First-principles data

At the r²SCAN level, RaSr$_3$F$_8$ in Pm$\bar{3}$m, cubic shows an E above hull of 29 meV per atom, a cohesion energy of 5.33 eV/atom, a density ρ of 5.06 g/cm^3 and a formation energy with SOC of -4.168 eV/atom. According to r2SCAN+U, NaCoAsO$_4$ in R$\bar{3}$, rhombohedral has an E above hull of 0.0 meV per atom and a density ρ of 3.83 g/cm^3. At the r²SCAN level, K4(H3PO4)(HSO4)2(SO4) in P1 shows an E above hull of 0.0 meV per atom, a cohesion energy of 4.26 eV/atom and a density ρ of 2.34 g/cm^3. At the r2SCAN+U level, Li$_2$MgCoCl$_6$ in R3, rhombohedral shows an E above hull of 35 meV per atom and a density ρ of 2.64 g/cm^3.